Simulation summary

Sr2PtHfO6 (C2/m), holes / r²SCAN with spin–orbit coupling / Seebeck coefficient at 300 K and a carrier concentration of 1e+18 cm⁻³: 740 μV/K / Seebeck coefficient at 300 K and a carrier concentration of 1e+19 cm⁻³: 542 μV/K / Seebeck coefficient at 300 K and a carrier concentration of 1e+20 cm⁻³: 345 μV/K / Seebeck coefficient at 300 K and a carrier concentration of 1e+21 cm⁻³: 158 μV/K
YOS (Cmce, #64), at 600 K / r2SCAN / median group velocity of heat-carrying phonons along the direction of lowest thermal conductivity: 3.0 km s⁻¹ / median relaxation time τ of the heat carriers in the most thermally resistive direction: 5.0 ps
Zn<sub>7</sub>Al<sub>5</sub> (C2/m, #12) / r2SCAN / CIELAB lightness: 95 / CIELAB a* (+ red, − green): 0.00 / yellowness (b*): 0.00 / chroma C*: 1
SrTi4(PO4)6 (R-3), holes / HSE06 with spin–orbit coupling (remark: The holes are so heavy that they may hop rather than move in bands, which the calculation assumes) / Seebeck coefficient at 900 K and a carrier concentration of 1e+18 cm⁻³: 840 μV/K / Seebeck coefficient at 900 K and a carrier concentration of 1e+19 cm⁻³: 641 μV/K / Seebeck coefficient at 900 K and a carrier concentration of 1e+20 cm⁻³: 443 μV/K / Seebeck coefficient at 900 K and a carrier concentration of 1e+21 cm⁻³: 243 μV/K
CaIrCu (Imma, #74) / r2SCAN / rigidity modulus: 51.2 GPa / modulus of elasticity: 135 GPa / Poisson's ratio σ: 0.32 / density ρ: 9.59 g/cc / hydrostatic bulk modulus: 120 GPa / universal anisotropy index A^U: 0.49
GeTa<sub>2</sub>O<sub>6</sub> (Cc, #9) / r2SCAN (remark: signs depend on the cell's orientation) / electro-optic coefficient r<sub>53</sub>: 5.03 pm/V / electro-optic coefficient r<sub>13</sub>: 4.98 pm/V / electro-optic coefficient r<sub>33</sub>: 4.78 pm/V / electro-optic coefficient r<sub>11</sub>: 4.42 pm/V / electro-optic coefficient r<sub>51</sub>: 3.16 pm/V / electro-optic coefficient r<sub>31</sub>: 3.04 pm/V
α-ScO(OH) (Pnma, #62) / r2SCAN / scandium electric field gradient (V<sub>zz</sub>): 2.05 ×10²¹ V/m² / η of the EFG at Sc: 0.87 / absolute value of eQV_zz/h at the scandium nucleus: 10.9 MHz / frequency of the uppermost Sc NQR line: 2.14 MHz / hydrogen electric field gradient (V<sub>zz</sub>): 3.42 ×10²¹ V/m² / η of the EFG at H: 0.01
CoRh3 (P63/mmc) / r2SCAN / cobalt electric field gradient (V<sub>zz</sub>): -0.26 ×10²¹ V/m² / η of the EFG at Co: 0.00 / absolute value of eQV_zz/h at the cobalt nucleus: 2.68 MHz / frequency of the uppermost Co NQR line: 0.574 MHz / rhodium electric field gradient (V<sub>zz</sub>): -0.85 ×10²¹ V/m² / η of the EFG at Rh: 0.04
Y<sub>2</sub>NiAu (P2<sub>1</sub>/m, #11) / r2SCAN / NN Ni–Au separation: 2.76 Å / NN Y–Ni separation: 2.90 Å / NN Y–Au separation: 2.95 Å
Nb<sub>2</sub>Cu<sub>2</sub>GeSi (P4mm, #99) / r2SCAN / formation energy from the elements: -0.43 eV atom⁻¹
Fe<sub>3</sub>Co<sub>3</sub>Ni<sub>2</sub> (Immm, #71) / r2SCAN / bare conduction-electron plasma energy E<sub>p</sub>: 6.43 eV / minimum Drude plasma frequency over polarization directions: 6.31 eV / lowest bulk plasmon energy: 15.25 eV / plasmonic figure of merit −ε′/ε″ at 633 nm: 0.12 / opaque-surface solar absorptance α<sub>sol</sub>: 36 % / T<sub>lum</sub> (film thickness 10 nm): 22 %
InSbS (C2/m), interstitial H / r²SCAN+rVV10 with HSE06 band edges / (-1/+1) thermodynamic transition level above the valence band edge: 0.80 eV / (-1/+1) thermodynamic transition level below the conduction band edge: 0.61 eV
Cu<sub>3</sub>NiTeSe<sub>3</sub> (R3m, #160) / r2SCAN / transverse wave speed c<sub>T</sub> in a polycrystalline solid: 1.493 km s⁻¹ / elastic Debye temperature θ<sub>D</sub>: 179.6 K
Na<sub>2</sub>TeO<sub>3</sub> (P2<sub>1</sub>/c, #14), p-type transport / r²SCAN with spin–orbit coupling / highest power factor normalised by the relaxation time at 300 K: 6.9 ×10¹⁰ W/(m K² s) / highest power factor normalised by the relaxation time at 600 K: 14 ×10¹⁰ W/(m K² s) / highest power factor normalised by the relaxation time at 900 K: 19 ×10¹⁰ W/(m K² s)
SeO<sub>2</sub>(100)/MgTiO<sub>3</sub>(01-12) interface / r²SCAN+rVV10 with HSE06 band edges / valence band step from MgTiO<sub>3</sub> to SeO<sub>2</sub>: -0.00547 eV / conduction band step from MgTiO<sub>3</sub> to SeO<sub>2</sub>: -0.255 eV
PdPt<sub>3</sub>Ga<sub>2</sub> (Pmc2<sub>1</sub>, #26) / r2SCAN / plasma energy: 4.15 eV / root-mean-square Fermi velocity: 4.76 ×10⁵ m/s / resistivity–mean free path product (ρλ): 15.0 ×10⁻¹⁶ Ω m² / minimum plasma energy ħω_p: 3.33 eV / ω<sub>p</sub>,max: 4.62 eV / ρλ product along the best axis: 12.8 ×10⁻¹⁶ Ω m²
NpOF<sub>3</sub> (C2/m, #12) / r²SCAN+rVV10 shifted to the HSE06 gap / photon energy at which the direct absorption coefficient reaches 1 μm⁻¹: 3.80 eV / calculated absorption threshold measured from the band-gap energy: 0.14 eV / absorption coefficient at 589 nm from direct transitions: 0.00 per μm / theoretical maximum power conversion efficiency of a 0.5 μm thick solar cell from direct absorption: 0.3 %
Ba5Y (P4/mmm) / r2SCAN / total magnetic moment per atom: 0.15 Bohr magnetons per atom
Ti2O(PO4)2 (P-1), Ta on Ti's site, site 2i at 0.28 0.77 0.15, in the growth that favours it most / r²SCAN with HSE06 band edges (remark: further charges may be stable) / ΔH<sub>f</sub> (E<sub>F</sub> = E<sub>VBM</sub> + E<sub>g</sub>/2): -0.81 eV
AlGaN (Al content 75%)/InAlN (In content 12.5%) interface, strained to AlN (10−10) / HSE06 with spin–orbit coupling / conduction band step from Al<sub>0.75</sub>Ga<sub>0.25</sub>N to In<sub>0.125</sub>Al<sub>0.875</sub>N: -0.388 eV / calculated energy gap of Al<sub>0.75</sub>Ga<sub>0.25</sub>N: 4.989 eV / calculated energy gap of In<sub>0.125</sub>Al<sub>0.875</sub>N: 4.607 eV
Y<sub>2</sub>Pd<sub>2</sub>In<sub>3</sub> (C2/m, #12) / r2SCAN / yttrium electric field gradient (V<sub>zz</sub>): 3.20 ×10²¹ V/m² / η of the EFG at Y: 0.84 / palladium electric field gradient (V<sub>zz</sub>): -4.13 ×10²¹ V/m² / η of the EFG at Pd: 0.95 / absolute value of eQV_zz/h at the palladium nucleus: 65.9 MHz / frequency of the uppermost Pd NQR line: 17.6 MHz
Sc<sub>2</sub>Al<sub>3</sub> (Fdd2, #43) / r2SCAN / scandium 3d occupation number per atom: 1.9 / mean energy of the filled scandium 3d states measured from the Fermi level: -1.40 eV / aluminum 3p occupation number per atom: 2.4 / mean energy of the filled aluminum 3p states measured from the Fermi level: -2.84 eV
SrGeOSe<sub>2</sub> (P2<sub>1</sub>2<sub>1</sub>2<sub>1</sub>, #19) / r2SCAN (remark: signs depend on the cell's orientation) / electro-optic coefficient r<sub>63</sub>: 1.01 pm/V / electro-optic coefficient r<sub>41</sub>: 0.88 pm/V / electro-optic coefficient r<sub>52</sub>: 0.37 pm/V
P-3m1 SrZn2As2(10-11) on I-42d CuGaSe2(101) / r²SCAN+rVV10 with HSE06 band edges / valence band step from CuGaSe<sub>2</sub> to SrZn<sub>2</sub>As<sub>2</sub>: 0.958 eV / conduction band step from CuGaSe<sub>2</sub> to SrZn<sub>2</sub>As<sub>2</sub>: 0.682 eV